BaZnInGa2 (space group Imm2, orthorhombic), (010) surface plane, 11.3-Å-thick slab | r²SCAN+SOC | work function 3.55 eV
Cu3Si (space group I4/mmm, tetragonal), (001) surface plane, top layer 2 Cu, then CuSi | r2SCAN | work function 4.61 eV
orthorhombic NiGe (space group Pnma), (110) surface, 8.7 Å film | r2SCAN | work function 4.57 eV
Hf3Pd2NiGaAl2, thin (010)-oriented layer, ~12 Å slab cut parallel to {10-10} of the hexagonal parent structure, with Pt occupying the outermost Pd sites | MGGAC | work function 4.32 eV
Ca3TaO6 (space group R-3, rhombohedral), (21-31) surface plane, top layer half a layer of O, then O, O, CaO2, 2 Ca, Ta, 2 Ca, CaO2, O, O, 2 O and Ta | r2SCAN | work function 4.76 eV
In3Se4 (space group C2/m), (110) surface, 3.8 Å film | PBEsol (remark: doubtful: a missing or small moment may come from starting with too little spin, or none) | work function 4.84 eV
Hf2Mn3Ge (space group P6_3/mmc, hexagonal), (0001) surface plane | r2SCAN | work function 3.77 eV
IrAu8 (space group I4/mmm, tetragonal), (110) surface plane | r2SCAN | work function 5.13 eV
ThRhCd2 (space group Cmcm, orthorhombic), (010) surface plane | r2SCAN | work function 3.45 eV
Sm2TlTe (space group Fm-3m, cubic), (331) surface plane | r2SCAN | work function 3.54 eV
Zr5Te6 (space group P-3m1), (11-20) surface, ending in Zr over 2 Zr | r²SCAN+rVV10 | work function 3.66 eV
La3Ga4Al2 (space group C2/m, monoclinic), (001) surface plane, top layer Ga, then La | r2SCAN | work function 3.70 eV